Simulation summary

r2SCAN with spin–orbit coupling run on rhombohedral MgSb2Te4 in #166, mobile electrons (remark: The undoped crystal's own electrons and holes change the coefficient by 10 μV/K or more up to 10¹⁸ per cm³ at 600 K and up to 10¹⁹ at 900 K, and the second set's often at heavier doping and lower temperature too. Those values hang on the gap, and on giving electrons and holes the same relaxation time. r2SCAN usually makes a gap too narrow. HSE06 gives these bands a gap of 0.48 eV) finished: Seebeck coefficient α for a doping density of 1e+18/cm³ at 300 K = -300 μV K⁻¹, Seebeck coefficient α for a doping density of 1e+19/cm³ at 300 K = -140 μV K⁻¹, Seebeck coefficient α for a doping density of 1e+20/cm³ at 300 K = -100 μV K⁻¹, Seebeck coefficient α for a doping density of 1e+21/cm³ at 300 K = -62 μV K⁻¹